At the DFT (PBE) level, AlGa3Sb4 (P-43m, no. 215) shows a unit cell volume of 240.4 Å³ and a number of formula units Z of 1.
According to r2SCAN+rVV10, CoTi2Te5 (P-3m1) has a unit cell volume of 2047 Å³ and a number of atoms in the cell of 80.
According to PET-MAD-S 1.6 (machine-learned potential), Pb4SSe3 (P4/mmm, no. 123) has a unit cell volume (8 atoms) of 230.9 Å³ and a volume per atom of 28.87 Å³.
At the DFT (PBEsol) level, CrHf4N6Nb (Amm2, no. 38) (remark: doubtful: two programs disagree under PBEsol) shows a unit cell volume of 263.6 Å³, a number of atoms in the cell of 24 and a volume per atom of 10.98 Å³.
At the HISS level, CaHInSn (P3m1, no. 156) shows a unit cell volume of 92.54 Å³ and a number of formula units Z of 1.
According to MACE-MPA-0 (machine-learned potential), Co2Ni4Pt (C2/m, no. 12) has a unit cell volume (14 atoms) of 166.5 Å³.
According to r2SCAN meta-GGA, Cu2KS4 (P-4m2, no. 115) has a unit cell volume of 175.7 Å³ and a number of atoms in the cell of 7.
At the r2SCAN+D3(BJ)-ATM level, WTiSiN (Pmm2) shows a unit cell volume (4 atoms) of 50.42 Å³.
At the r2SCAN+rVV10 level, Rb2AgBrCl6 (I4/mmm) shows a unit cell volume of 578.6 Å³ and a number of formula units Z of 2.
According to DFT (PBEsol), alpha-SeTi2 has a unit cell volume (36 atoms) of 566.6 Å³.
At the HSE06 hybrid DFT level, Lu5Si3 (P63/mcm, no. 193) shows a unit cell volume (16 atoms) of 362.2 Å³ and a volume per atom of 22.64 Å³.
At the r2SCAN meta-GGA level, Al3LaNi2 (Cmcm, no. 63) shows a unit cell volume of 404.2 Å³ and a number of formula units Z of 4.
According to r2SCAN meta-GGA, MoO9W2 (Cmmm, no. 65) has a unit cell volume of 357.9 Å³ and a number of formula units Z of 2.
At the PBE+D3 level, silicon(IV) oxide (P6222, no. 180) shows a unit cell volume of 124.6 Å³ and a number of atoms in the cell of 9.
According to PET-OMat-S+D3(BJ) (machine-learned potential), gallium monosulfide (P63mc, no. 186) has a unit cell volume of 343.0 Å³, a number of formula units Z of 8 and a volume per atom of 21.44 Å³.
At the DFT (PBE) level, Cu3VSeS3 (R3m) shows a unit cell volume (hexagonal axes) of 495.2 Å³, a number of atoms in the cell of 24 and a volume per atom of 20.63 Å³.
According to PET-OMat-S (machine-learned potential), CoNiTa4 (Cmme, no. 67) has a unit cell volume (24 atoms) of 374.0 Å³ and a volume per atom of 15.58 Å³.
At the MACE-MPA-0 (machine-learned potential) level, CdO2Zn (P3m1, no. 156) shows a unit cell volume (12 atoms) of 175.4 Å³ and a volume per atom of 14.61 Å³.
According to r2SCAN+U, O17Si4V6 (P1, no. 1) has a unit cell volume of 325.9 Å³ and a number of atoms in the cell of 27.
According to r2SCAN+D3(BJ), SSe3Sn2 (P2/m, no. 10) has a unit cell volume (12 atoms) of 305.6 Å³.
According to GFN1-xTB (tight binding), S2Se6VW3 (Pm, no. 6) has a unit cell volume of 211.2 Å³ and a number of atoms in the cell of 12.
At the PET-OMAD-S (machine-learned potential) level, antiperovskite CSnY3 shows a unit cell volume (5 atoms) of 112.8 Å³ and a volume per atom of 22.56 Å³.
According to r2SCAN meta-GGA, BaZrO3 (I4/mcm) has a unit cell volume (20 atoms) of 297.6 Å³ and a volume per atom of 14.88 Å³.
According to PET-OMat-S (machine-learned potential), C2N2TiW3 (P3m1, no. 156) has a unit cell volume (8 atoms) of 83.20 Å³.
According to DFT-LDA, Pt2RhSc (P4/mmm, no. 123) has a unit cell volume of 59.26 Å³ and a number of atoms in the cell of 4.
According to r2SCAN meta-GGA, Ba3NiRu2Ir3Sb5As (P1) has a unit cell volume of 365.0 Å³, a number of atoms in the cell of 15 and a volume per atom of 24.33 Å³.
At the PET-OMat-S (machine-learned potential) level, chalcopyrite-type zinc silicon diphosphide shows a unit cell volume (16 atoms) of 309.0 Å³.
At the r2SCAN+U level, O8V7 (C2, no. 5) shows a unit cell volume of 310.5 Å³ and a number of formula units Z of 2.
At the r2SCAN+rVV10 level, AcK3Np2S6 (C2/m, no. 12) shows a unit cell volume (24 atoms) of 678.0 Å³.
According to RPBE, Ga2InSb3 (P3m1, no. 156) has a unit cell volume of 200.0 Å³ and a number of formula units Z of 1.
At the MEAM (force field) level, Fe3Pt (P2/m, no. 10) shows a unit cell volume (Z = 1) of 50.39 Å³.
At the r2SCAN+rVV10 level, AlBNP (R3m, no. 160) shows a unit cell volume (hexagonal axes, 12 atoms) of 137.4 Å³.